Sc2Si2O7 (P43212); r²SCAN; total magnetic moment 0.00 μB/formula unit
Mn2Al3 (P4132); r²SCAN; total magnetic moment 0.00 μB/formula unit
AuCsTe (No. 51); rev-vdW-DF2; total magnetic moment 0.00 μB/formula unit
K2GeSb2 (Ibam); r²SCAN+rVV10; total magnetic moment 0.00 μB/formula unit
Ba3Cr2NbO9 (No. 164); r²SCAN+U; total magnetic moment 0.00 μB/formula unit
F6PdSb (No. 225); r²SCAN; total magnetic moment 1.05 μB/formula unit
Li3NiCoMnO6 (C2); vdW-DF2; total magnetic moment 1.00 μB/formula unit
Cl8Pd3 (No. 12); r²SCAN+rVV10; total magnetic moment 0.00 μB/formula unit
GdSbO4 (P2/c); SCAN+rVV10 (remark: another spin order may be lower); total magnetic moment 7.00 μB/formula unit
LiNaS8Si2Sr8 (No. 5); r²SCANh; total magnetic moment 0.00 μB/formula unit
AuLa2 (No. 36); r²SCAN; total magnetic moment 0.00 μB/formula unit
As2F12Rb2Si (No. 148); r²SCAN; total magnetic moment 0.00 μB/formula unit
Co4Fe6NiPt (No. 12); r²SCAN (remark: another spin order may be lower); total magnetic moment 26.86 μB/formula unit
PbIr4Te3 (P63/mmc); r²SCAN; total magnetic moment 0.00 μB/formula unit
Pd5SiSm (No. 123); r²SCAN (remark: 4f moments left out); total magnetic moment 0.00 μB/formula unit
cubic O3RuSr; GGA-PBE; total magnetic moment 1.65 μB/formula unit
B2 RuSi; HSEsol; total magnetic moment 0.00 μB/formula unit
GeMnV2 (No. 40); r²SCAN; total magnetic moment 0.8 μB/formula unit
Bi2InO6 (No. 136); r²SCAN+rVV10; total magnetic moment 0.00 μB/formula unit
Al3LiP4Zn (No. 111); r²SCANh; total magnetic moment 0.00 μB/formula unit
CdBe3Se4 (Pmn21); r²SCAN+rVV10; total magnetic moment 0.00 μB/formula unit
LiNi5 (No. 189); GGA-PBEsol (remark: another spin order may be lower); total magnetic moment 2.49 μB/formula unit
AuRh2Y (No. 123); r²SCAN; total magnetic moment 0.83 μB/formula unit
IrNi2Sc3 (No. 164); r²SCAN+rVV10; total magnetic moment 0.14 μB/formula unit